When LiBSe2 (I-42d) is calculated with r²SCAN+rVV10, the total spin moment is 0.00 μB/formula unit.

We ran r2SCAN meta-GGA on cubic hafnium tungsten oxide (HfW2O8) (P2_13) and found that its total magnetic moment per formula unit is 0.00 μB.

When Cu2SnF8 (C2/m) is calculated with r2SCAN meta-GGA, the total spin moment per formula unit is 0.00 μB.

We ran r2SCAN meta-GGA on orthorhombic Y5Zr intermetallic (Amm2) and found that its total spin moment per formula unit is 2.54 μB.

When monoclinic gallium ruthenium oxide (Ga2RuO7) (P2_1/c) is calculated with r²SCAN+rVV10, the total magnetic moment is 0.00 μB/formula unit.

When cubic hafnium nickel antimonide (Hf3Ni3Sb4) (I-43d) is calculated with r2SCAN meta-GGA, the total magnetization is 0.00 μB per formula unit.

When Mo3IrO8 (R-3) is calculated with HSE06 hybrid DFT (remark: another spin order may be lower), the magnetic moment is 5.00 μB/formula unit.

When monoclinic magnesium plutonium fluoride (MgPuF5) (C2/c) is calculated with r2SCAN meta-GGA, the total spin moment is 0.00 μB per formula unit.

We ran PBE+U on jacobsite (MnFe2O4) (remark: not the ground state) and found that its net magnetic moment is 14.84 μB/formula unit.

We ran r2SCAN meta-GGA on orthorhombic vanadium manganese iron silicide (V2Mn3Fe4Si3) (Imm2) and found that its magnetic moment is 3.0 μB per formula unit.

We ran r²SCANh on Rh2VSn (I4/mmm) (remark: in its own antiferromagnetic order) and found that its net magnetic moment is 0.00 μB/formula unit.

When orthorhombic potassium chromium oxide (K2CrO3) (Cmcm) is calculated with r²SCAN+U, the total magnetization per formula unit is 0.00 μB.

When trigonal Ta2Cr3CN4 (P3m1) is calculated with r2SCAN meta-GGA (remark: another spin order may be lower), the net moment is 1.67 μB/formula unit.

We ran HSE06+D3 on monoclinic LiAlTeSe (Cc) and found that its net moment per formula unit is 0.00 μB.

When trigonal RbK2TbV2O8 (P-3m1) is calculated with r²SCAN+rVV10 (remark: 4f moments left out), the magnetic moment is 0.00 μB/formula unit.

When Ni2P2O7 (C2/m) is calculated with r2SCAN meta-GGA (remark: not the ground state), the magnetic moment is 4.00 μB per formula unit.